{"compound": "HfTa2Al4", "space_group": "I4/mmm", "method": "r²SCAN", "bulk modulus B0 [GPa]": 148}
{"compound": "Bi2O2Te", "space_group": "I4/mmm", "method": "r2SCAN with the gap of HSE06, with independent particles", "film k at 365 nm": 2.23, "365 nm refractive index (RI) of the film": 3.77}
{"compound": "Sr3TaAs3O", "space_group": "Pnma", "method": "r2SCAN+rVV10", "maximum phonon frequency [cm^-1]": 695, "highest long-wavelength LO phonon frequency ωLO [cm^-1]": 695, "DOS-weighted average phonon frequency ωav [cm^-1]": 174, "ΘD from the first moment of the phonon DOS [K]": 333, "max. phononic bandgap width [cm^-1]": 308, "ZPVE [meV per atom]": 32.3}
{"compound": "P21/c TaON(111) on I-42m Ag2ZnSnS4(110)", "method": "r2SCAN+rVV10", "ideal work of separation (W_sep) [J/m^2]": 0.702, "smallest cross-interface atomic separation [Å]": 2.17, "potential step due to the interface dipole [eV]": -0.104}
{"compound": "Ru2IrSi3", "space_group": "P4/mmm", "method": "PET-OMAD-S (machine-learned potential)", "bulk modulus B0 [GPa]": 257}
{"compound": "Sr5Pt2Ag", "space_group": "I4/mcm", "method": "r²SCAN", "shear modulus G [GPa]": 12.9, "Young's modulus E [GPa]": 34.0, "lateral contraction ratio ν": 0.32, "mass density [g/cc]": 6.01, "hydrostatic bulk modulus [GPa]": 31.3, "universal elastic anisotropy (AU)": 0.31}
{"compound": "Mg2Zn2As3", "space_group": "C2/m", "method": "r²SCAN", "electron effective mass [m_0]": 0.22}
{"compound": "Mo3PtGaN", "space_group": "P213", "method": "r²SCAN", "D(EF) [per eV per atom]": 0.57}
{"compound": "RhCu7", "space_group": "Fm-3m", "method": "HSE06", "density of states within about 0.2 eV of the Fermi energy [states/eV per atom]": 0.300, "GH [GPa]": 47.38, "isotropic Young's modulus in the Voigt–Reuss–Hill (VRH) scheme [GPa]": 128.2, "elastic constant C11 [GPa]": 176.6, "elastic constant C12 [GPa]": 129.2, "elastic constant C44 [GPa]": 75.12}
{"compound": "AgMg2InS4", "space_group": "I-42m", "system": "V(Mg), at the allowed chemical potentials that minimize its formation energy", "method": "r2SCAN with HSE06 band edges", "remark": "further charges may be stable", "energy of defect formation with the Fermi level at the gap centre [eV]": 1.89}
{"compound": "WAl4", "space_group": "Cm", "system": "Sb(W) (11-fold site), substitution level 1/6", "method": "LDA", "density of states within about 0.4 eV of the Fermi energy [states/eV per atom]": 0.295}
{"compound": "Cr2VMoO6", "space_group": "R3", "system": "at 300 K", "method": "r2SCAN+U", "third-order force as a percentage of the second-order force for classical thermal displacements": 15, "percentage contribution of four-phonon processes to the scattering of heat-carrying phonons": 2, "coherence contribution to lattice thermal conductivity in percent": 1}
{"compound": "BaCu4Ge2", "space_group": "Cmmm", "method": "r²SCAN", "Ba 5d partial density of states at the Fermi level per eV per Ba atom": 0.40, "Cu 3d partial density of states at the Fermi level per eV per Cu atom": 0.13, "Ge 4s partial density of states at the Fermi level per eV per Ge atom": 0.040, "Ge 4p partial density of states at the Fermi level per eV per Ge atom": 0.62}
{"compound": "Pd4Ag2Au3", "space_group": "C2/m", "method": "r²SCAN", "electron occupation of the 4d subshell per palladium atom": 9.4, "mean energy of the filled palladium 4d states measured from the Fermi level [eV]": -2.03, "electron occupation of the 4d subshell per silver atom": 9.8, "mean energy of the filled silver 4d states measured from the Fermi level [eV]": -4.30, "electron occupation of the 5d subshell per gold atom": 9.7, "mean energy of the filled gold 5d states measured from the Fermi level [eV]": -4.00}
{"compound": "LaMg2PtIn", "space_group": "I4mm", "method": "r²SCAN", "electron occupation of the 5s subshell per indium atom": 1.4, "mean energy of the filled indium 5s states measured from the Fermi level [eV]": -5.61, "electron occupation of the 5p subshell per indium atom": 2.8, "mean energy of the filled indium 5p states measured from the Fermi level [eV]": -1.88}
{"compound": "Rb2TiCl2F4", "space_group": "C2/m", "method": "r²SCAN", "principal EFG component Vzz at the Rb site [×10²¹ V/m²]": -3.24, "asymmetry parameter of the electric field gradient at Rb": 0.64, "magnitude of the Rb quadrupole coupling constant [MHz]": 10.5, "highest zero-field quadrupole resonance frequency of the Rb nuclei [MHz]": 5.58, "principal EFG component Vzz at the Ti site [×10²¹ V/m²]": 10.2, "asymmetry parameter of the electric field gradient at Ti": 0.18}
{"compound": "Li4Pd2GeTe", "space_group": "P-4m2", "method": "r2SCAN+rVV10", "V/N [Å^3/atom]": 15.0}
{"compound": "C2H10As2N2O4", "space_group": "C2/c", "method": "r2SCAN+rVV10 and r2SCAN", "Fröhlich α (electrons)": 3.90, "electron polaron binding energy [meV]": 252, "dimensionless Fröhlich hole–phonon coupling constant": 4.41, "binding energy E_pol of a hole polaron [meV]": 283, "average energy of the polar longitudinal-optic modes [meV]": 61}
{"compound": "Ba4N2HI", "space_group": "R-3m", "method": "LDA", "remark": "doubtful", "harmonic mean of the directional hole effective masses [m_0]": 1.326}
{"compound": "Li3IrO4", "space_group": "P-1", "system": "Ir(Li)^× (site 2 of 2), 32-site supercell", "method": "LAK", "remark": "doubtful: the moment doesn't fit the electron count, so bands are partly filled on this k-mesh", "calculated largest eigenvalue gap in the neighborhood of the Fermi level [eV]": 0.684, "calculated HOMO-LUMO energy gap ΔEHL [eV]": 0.000}
{"compound": "CdCr2S4 thiospinel", "method": "r2SCAN and HSE06", "static relative permittivity": 10.3, "observed": "static permittivity = 9.66 (spinel, 79 K)"}
{"compound": "Sc3CoAu2", "space_group": "P4/mmm", "system": "Sc(Co)^×, pure-element reservoirs, 24-atom supercell", "method": "BEEF-vdW", "remark": "doubtful: it includes the strain energy of another functional's geometry", "defect formation enthalpy ΔHf [eV]": 2.20}
{"compound": "SnTeS4", "space_group": "P2/m", "system": "2D sheet, 1-layer", "method": "r2SCAN+D3(BJ)", "energy of cleavage [J/m^2]": 0.29}
{"compound": "BaAg(SeO3)2", "space_group": "C2/c", "method": "r²SCAN", "energy separation to the next valence band of the same spin [eV]": 0.08}
{"compound": "K2La2O3", "space_group": "R-3m", "method": "a learned potential, on a structure that the potential relaxed and DFT didn't", "MLIP-relaxed volume (no DFT relaxation) [Å^3/atom]": 22.06, "formation energy from a machine-learning potential on its own relaxed structure without DFT relaxation [eV/atom]": -2.439, "MLIP energy above competing phases (MLIP-relaxed structure, no DFT relaxation) [meV per atom]": 239}
{"compound": "Sb2Se2Te", "space_group": "R3m", "system": "strained +2.4% in shear between [11-20] and [0001]", "method": "r2SCAN+D3(BJ)", "strain-induced change in total energy [meV per atom]": 0.991, "shear stress τ [GPa]": 0.456}
{"compound": "Y2MgGeO6", "space_group": "R3", "method": "r²SCAN", "mass density [g/cc]": 5.58, "energy above the convex hull of competing phases [meV per atom]": 51, "crystal binding energy relative to isolated atoms [eV/atom]": 6.18}
{"compound": "Na2PuSnSe4", "space_group": "P2/m", "method": "r2SCAN+rVV10", "V/N [Å^3/atom]": 25.7}
{"compound": "Sr2CaNbO6", "space_group": "P21/c", "method": "r²SCAN", "magnetic moment at the Nb site [μ_B]": -0.03}
{"compound": "C9H9N3O6RbS2V", "space_group": "P-1", "method": "r2SCAN+rVV10", "bulk modulus B0 [GPa]": 17}
{"compound": "LaNiCu2Zn", "space_group": "Imm2", "method": "r²SCAN", "plasma frequency [eV]": 5.00, "root-mean-square Fermi velocity [×10⁵ m/s]": 5.74, "figure of merit ρ0λ [×10⁻¹⁶ Ω m²]": 11.9, "lowest plasma frequency ωp [eV]": 3.93, "max. plasma freq. [eV]": 5.47, "ρλ product along the best axis [×10⁻¹⁶ Ω m²]": 10.2}
{"compound": "Al2TeSeAt2", "space_group": "P-1", "method": "HISS", "calculated Eg [eV]": 2.30}